First-principles data

DFT-r2SCAN predicts that Ga2MgGeP4 in Pc has a total spin moment of 0.00 μB per formula unit. DFT-r2SCAN predicts that Be2CaAs2 in P-3m1 has a net moment of 0.00 μB/formula unit. DFT-r2SCAN gives ScMg2Sn in P4/mmm a magnetic moment of 0.00 μB/formula unit. DFT (LDA) predicts that MnCo5Pd2 in P3m1 (remark: doubtful; another spin order may be lower) has a net magnetic moment of 6.60 μB/formula unit. PBE+U predicts that VCdAg2F8 in I-4 (remark: another spin order may be lower) has a total magnetic moment of 1.00 μB per formula unit. r²SCAN+U predicts that BiCrP2O8 in P-3m1 has a magnetic moment of 0.00 μB per formula unit. DFT-r2SCAN gives Si4C4HCl in P3m1 a net moment of 0.00 μB/formula unit. DFT-r2SCAN gives VCuF6 in P-1 a net magnetisation of 0.00 μB per formula unit. DFT-r2SCAN predicts that RbGdHgS3 in Cmcm has a magnetic moment of 0.00 μB per formula unit. DFT-r2SCAN gives TaCsB2O6 in Pmn21 a magnetic moment per formula unit of 0.00 μB. r²SCANh predicts that TlY2Te in Cmcm has a total spin moment of 0.00 μB per formula unit. vdW-DF-cx predicts that hexagonal Sb2Te has a magnetic moment per formula unit of 0.00 μB. DFT-r2SCAN gives TaErO4 in I-4m2 (remark: another spin order may be lower) a total spin moment of 3.0 μB/formula unit. DFT-r2SCAN gives Fe2La3Si2Se in I4/mmm a magnetic moment of 0.00 μB/formula unit. DFT-r2SCAN gives Dy2Pd4InBi in P4/mmm (remark: 4f moments left out) a total spin moment of 0.00 μB per formula unit. DFT-HSE06 predicts that PbSi2O5 in P21/c has a total spin moment of 0.00 μB/formula unit. DFT-r2SCAN predicts that CaGa9ZrO18B in P63/m has a magnetic moment per formula unit of 0.00 μB. DFT-PBEsol gives ZnMgRb2Br6 in P4/m a total spin moment per formula unit of 0.00 μB. rev-vdW-DF2 predicts that TiMnI6 in R3 (remark: another spin order may be lower) has a net magnetisation of 5.00 μB per formula unit. PBE+U gives K2MnF6 in P63mc a net magnetic moment of 3.00 μB/formula unit. DFT-r2SCAN predicts that AuIr2Mn3 in P4/mmm has a total spin moment of 0.00 μB/formula unit. DFT-PBEsol predicts that MnSr2O3 in Immm has a net moment of 3.14 μB/formula unit. B3LYP predicts that cubic V4GaSe8 has a total spin moment of 7.00 μB per formula unit. r²SCAN+rVV10 predicts that CoFe3Ge2 in P3m1 has a magnetic moment of 8.35 μB per formula unit.